Computed values

## Sn2InAg4Sb (Pmm2)
PET-OMat-S (machine-learned potential) results
remark: doubtful: it relaxed to a cell whose proportions differ from the given one's by over 8%
volume of the conventional unit cell: 180.6 Å³
number of atoms in the cell: 8
volume per atom: 22.57 Å³

## VRu3TiSr6O18 (R3)
r²SCAN results
unit-cell volume (hexagonal axes): 1071 Å³
number of formula units Z: 3

## ReVZr (Imma)
GGA-PBEsol results
unit cell volume: 198.2 Å³
number of atoms in the cell: 12
volume per atom: 16.51 Å³

## SnSi3CGe3 (Pmm2)
GGA-PBEsol results
unit cell volume (Z = 1): 152.9 Å³